Calculated properties

At the HSE06 with spin–orbit coupling level, electron transport in CsCdN3O6 (space group R3) (remark: The electrons are so heavy that they may hop rather than move in bands, which the calculation assumes) shows a thermoelectric power at 600 K and a carrier density of 1e+18 cm⁻³ of -884 μV/K, a thermoelectric power at 600 K and a carrier density of 1e+19 cm⁻³ of -686 μV/K, a thermoelectric power at 600 K and a carrier density of 1e+20 cm⁻³ of -487 μV/K and a thermoelectric power at 600 K and a carrier density of 1e+21 cm⁻³ of -287 μV/K.

At the HSE06 hybrid DFT level, the (011) surface plane of strontium manganese oxide Sr7Mn4O12 (space group P21/c) (top layer a half layer of O, then O, from the bulk band edges) shows a conduction band minimum below the vacuum level of 1.19 eV.

According to r2SCAN+rVV10, C14H14I2N2O2Pt (space group P21/c) has an energy above the convex hull of 219 meV/atom, a cohesive energy (E_coh) of 4.87 eV per atom, a theoretical density of 2.85 g cm⁻³ and a spin-orbit-corrected formation energy per atom of -0.150 eV per atom.

At the r2SCAN+rVV10 level, the barium yttrium oxide BaY2O2 (space group I4/mmm) shows a volume per atom of 28.8 Å³ per atom.